Simulation summary

When cubic YZnNa<sub>3</sub>Se<sub>4</sub> (P-43m) is calculated with DFT-PBE, the cell volume V is 256.3 Å³ and the number of atoms in the cell is 9.
When trigonal In<sub>5</sub>Au<sub>3</sub>Cu<sub>3</sub>Pd (P3m1) is calculated with DFT (LDA), the unit cell volume (Z = 1) is 223.8 Å³.
When TaB (Cmcm) is calculated with SOGGA, the cell volume V (Z = 4) is 88.53 Å³ and the volume per atom is 11.07 Å³.
When rhombohedral W<sub>3</sub>Ta (R-3m) is calculated with EAM (force field) (remark: doubtful: it relaxed to a cell whose proportions differ from the given one's by over 8%), the unit-cell volume (hexagonal axes) is 632.1 Å³ and the number of atoms in the cell is 36.
We ran vdW-DF on monoclinic Ru<sub>2</sub>GeSi (P2<sub>1</sub>) and found that its volume of the conventional unit cell (8 atoms) is 118.3 Å³.
We ran DFT (r2SCAN) on orthorhombic AgAu<sub>2</sub>CdBa (F222) and found that its cell volume is 498.0 Å³ and its number of atoms in the cell is 20.
When tetragonal AlInBeSe<sub>4</sub> (I-4) is calculated with mBEEF, the cell volume (Z = 2) is 344.7 Å³.
When SrMoO3 (Imma) is calculated with PET-OMat-S (machine-learned potential), the cell volume is 265.8 Å³, the number of atoms in the cell is 20 and the volume per atom is 13.29 Å³.
We ran optB88-vdW on WV3Si2Ge2 (Pm) and found that its conventional cell volume (Z = 1) is 116.9 Å³.
We ran PBE+U on orthorhombic V<sub>6</sub>AgO<sub>15</sub>F (Amm2) and found that its volume of the unit cell is 531.8 Å³ and its number of atoms in the cell is 46.
When hexagonal Mo<sub>3</sub>WN<sub>4</sub> (P6<sub>3</sub>mc) is calculated with DFT-PBEsol, the volume of the unit cell is 157.6 Å³ and the number of formula units Z is 2.
We ran DFT (r2SCAN) on Mg4AuTl (I422) and found that its conventional cell volume (12 atoms) is 265.9 Å³.
We ran hybrid DFT (HSE06) on tetragonal Ga<sub>3</sub>AlFe<sub>4</sub>Ge<sub>4</sub> (I4mm) and found that its unit cell volume is 336.7 Å³, its number of formula units Z is 2 and its volume per atom is 14.03 Å³.
When monoclinic CuAu<sub>2</sub>FrSe<sub>2</sub> (C2/m) is calculated with DFT (r2SCAN), the volume of the unit cell is 388.4 Å³ and the number of formula units Z is 2.
When monoclinic K2PmSmSe4 (P2/m, no. 10) is calculated with r2SCAN+rVV10, the unit cell volume (Z = 1) is 238.6 Å³ and the volume per atom is 29.83 Å³.
When orthorhombic MgGeN<sub>2</sub> (Pna2<sub>1</sub>) is calculated with PET-OMat-S+D3(BJ) (machine-learned potential), the unit cell volume is 188.7 Å³, the number of formula units Z is 4 and the volume per atom is 11.79 Å³.
When rhombohedral SnCuO<sub>3</sub> (R-3) is calculated with DFT (r2SCAN), the cell volume (hexagonal axes) is 338.1 Å³ and the number of atoms in the cell is 30.
When HfZn7 (Fm-3m) is calculated with DFT (LDA), the unit cell volume (Z = 4) is 474.4 Å³.
We ran r2SCANh on triclinic Nb<sub>8</sub>SnTi<sub>7</sub>Sb<sub>8</sub>O<sub>48</sub> (P1) and found that its volume of the conventional unit cell is 884.9 Å³ and its number of formula units Z is 1.
We ran DFT (r2SCAN) on hexagonal CuNiCo<sub>4</sub> (P-6) and found that its unit cell volume (Z = 1) is 64.80 Å³ and its volume per atom is 10.80 Å³.
When monoclinic CuW<sub>7</sub> (C2/m) is calculated with hybrid DFT (HSE06), the unit-cell volume (Z = 2) is 247.3 Å³.
We ran DFT-PBEsol on tetragonal NbZr<sub>2</sub>LuO<sub>8</sub> (I-4) and found that its volume of the conventional unit cell is 272.1 Å³ and its number of formula units Z is 2.
We ran HSE06+D3(BJ) on monoclinic C<sub>6</sub>H<sub>8</sub>N<sub>2</sub>O<sub>4</sub> (P2<sub>1</sub>/c) and found that its cell volume (40 atoms) is 409.5 Å³.
We ran PBE+D3(BJ) on hexagonal InTe (P6<sub>3</sub>/mmc) and found that its cell volume V is 283.4 Å³ and its number of atoms in the cell is 8.
We ran DFT (r2SCAN) on SrCa2N2 (P-3m1) and found that its conventional cell volume is 92.89 Å³ and its number of atoms in the cell is 5.
We ran DFT-PBE on monoclinic NiCoO<sub>2</sub> (P2/m) and found that its conventional cell volume is 37.34 Å³ and its number of formula units Z is 1.
When monoclinic CdZnCu<sub>4</sub>Ge<sub>2</sub>Te<sub>8</sub> (C2) is calculated with DFT-PBEsol, the cell volume V is 878.4 Å³ and the number of formula units Z is 2.
We ran DFT (r2SCAN) on tetragonal CrAg<sub>6</sub>Cl<sub>8</sub> (I4/mmm) and found that its unit cell volume (30 atoms) is 674.1 Å³.
When cubic AlPtMnTa (F-43m) is calculated with RPBE, the conventional cell volume is 241.1 Å³ and the number of atoms in the cell is 16.
We ran MS-PBEl on monoclinic Sc<sub>3</sub>Y<sub>5</sub>O<sub>4</sub> (C2) and found that its unit cell volume is 452.7 Å³, its number of formula units Z is 2 and its volume per atom is 18.86 Å³.
When TaPd2 (Fmmm) is calculated with hybrid DFT (HSE06), the volume of the unit cell is 188.6 Å³ and the number of formula units Z is 4.
When CaGaAlSe2S2 (P21) is calculated with DFT-PBEsol, the cell volume V (14 atoms) is 336.6 Å³.